First-principles data

compound; symmetry; functional; result
BaZnInGa2; Imm2, #44; PET-OMAD-S (machine-learned potential); volume of the unit cell (Z = 2) 230.0 Å³
Hf6CoCu; I4/mmm; r²SCAN; "unit cell volume 307.5 Å³; number of formula units Z 2; volume per atom 19.22 Å³"
CsYHgSe3; Cmcm, #63; r²SCAN; "unit cell volume 765.8 Å³; number of atoms in the cell 24; volume per atom 31.91 Å³"
GeSi3; P3m1, #156; revPBE; "cell volume 86.05 Å³; number of formula units Z 1; volume per atom 21.51 Å³"